DFT (PBEsol) gives Na2Au2Sn in R-3m, rhombohedral a unit cell volume (hexagonal axes, 15 atoms) of 301.5 Å³.

rVV10 predicts that Hf4PtS6Se4 in P3m1, trigonal has a unit cell volume of 349.3 Å³, a number of atoms in the cell of 15 and a volume per atom of 23.29 Å³.

BLYP predicts that Pt2IrNiSi4 in Pm, monoclinic has a unit cell volume of 122.9 Å³ and a number of atoms in the cell of 8.

r2SCAN+U gives SrFeF6 in P-1, triclinic a unit cell volume of 100.7 Å³ and a number of atoms in the cell of 8.

DFT (PBEsol) gives diaboleite (H4Pb2CuO4Cl2) a unit cell volume (Z = 1) of 185.3 Å³ and a volume per atom of 14.25 Å³.

DFT (PBEsol) predicts that Ga5InP4Sb2 in Pmm2 has a unit cell volume of 282.7 Å³, a number of atoms in the cell of 12 and a volume per atom of 23.56 Å³.

r2SCAN+rVV10 gives Tl2AcPuS4 in P2/m, monoclinic a unit cell volume (8 atoms) of 231.4 Å³.

r2SCAN meta-GGA predicts that germanium(IV) sulfide (GeS2) in P3121, trigonal has a unit cell volume of 209.7 Å³ and a number of atoms in the cell of 9.

SevenNet-0 (machine-learned potential) predicts that PdPtS2 in P-3m1, trigonal has a unit cell volume (4 atoms) of 66.86 Å³.

r2SCAN+rVV10 predicts that La6Hg3Sb8 in C2 has a unit cell volume (Z = 2) of 1019 Å³.

DFT (PBE) gives AlB2-type tantalum diboride in P6/mmm, hexagonal a unit cell volume (Z = 1) of 27.69 Å³.

DFT-LDA gives Sr2Fe2As2N in C2/m, monoclinic a unit cell volume (14 atoms) of 239.5 Å³.

r2SCAN meta-GGA gives zinc-blende cadmium(II) oxide a unit cell volume of 132.1 Å³ and a number of formula units Z of 4.

r2SCAN meta-GGA predicts that LiTi2O3 in P4/mmm has a unit cell volume of 129.6 Å³ and a number of formula units Z of 2.

AM05 predicts that MoRu2Ni in P4/mmm, tetragonal has a unit cell volume (4 atoms) of 51.74 Å³.

LAK predicts that Na5ZnSiP in Pmm2, orthorhombic has a unit cell volume (8 atoms) of 167.6 Å³ and a volume per atom of 20.95 Å³.

r2SCAN meta-GGA gives La2ZrN2Se2 in I4/mmm, tetragonal a unit cell volume (Z = 2) of 285.2 Å³.

HSE06 hybrid DFT predicts that Cd5ZnTe6 in P31m has a unit cell volume of 410.7 Å³, a number of atoms in the cell of 12 and a volume per atom of 34.22 Å³.

r2SCAN meta-GGA gives InSn3 in I-42d, tetragonal a unit cell volume (16 atoms) of 438.1 Å³ and a volume per atom of 27.38 Å³.

r2SCAN meta-GGA predicts that KLaRuH6 in F-43m, cubic has a unit cell volume (36 atoms) of 428.0 Å³.

r2SCAN+rVV10 predicts that Ba4PtSe3 in I4/mmm, tetragonal has a unit cell volume (Z = 2) of 561.0 Å³.

SCAN predicts that SnSi3O8 in Cmmm, orthorhombic has a unit cell volume of 210.6 Å³ and a number of formula units Z of 2.

PET-MAD-S 1.6+D3(BJ) (machine-learned potential) gives KF in Fm-3m a unit cell volume of 148.0 Å³ and a number of formula units Z of 4.

r2SCANh gives ordered BeTe0.5S0.5 in I-42d, tetragonal a unit cell volume (16 atoms) of 289.6 Å³ and a volume per atom of 18.10 Å³.

r2SCAN meta-GGA gives CuGa3O6 in P-31m, trigonal a unit cell volume of 102.3 Å³ and a number of formula units Z of 1.

r2SCAN meta-GGA predicts that Li4TcO4 in P-1 has a unit cell volume (18 atoms) of 171.9 Å³ and a volume per atom of 9.550 Å³.

r2SCAN meta-GGA predicts that NaCdSb in Pbca, orthorhombic has a unit cell volume of 640.1 Å³ and a number of formula units Z of 8.

r2SCAN meta-GGA gives LuMn2Ga2C in P4/mmm, tetragonal a unit cell volume (Z = 1) of 87.90 Å³.

DFT (PBEsol) predicts that Nb3Sb in Pm-3n, cubic has a unit cell volume (8 atoms) of 143.6 Å³ and a volume per atom of 17.95 Å³.

r2SCAN+U gives Ni9O10 in P2/m, monoclinic a unit cell volume of 179.9 Å³ and a number of atoms in the cell of 19.

r2SCAN meta-GGA gives TaRu3 in Pm-3m, cubic a unit cell volume of 58.29 Å³ and a number of atoms in the cell of 4.

r2SCAN meta-GGA gives Rh2Pt6Zn in P42/mnm, tetragonal a unit cell volume of 265.0 Å³ and a number of formula units Z of 2.